MgWOs₂ (Fm3̄m) by r²SCAN → magnetic moment 0.00 μB per formula unit
SrMg₂Pd (Cmcm) by r²SCAN → magnetic moment 0.00 μB per formula unit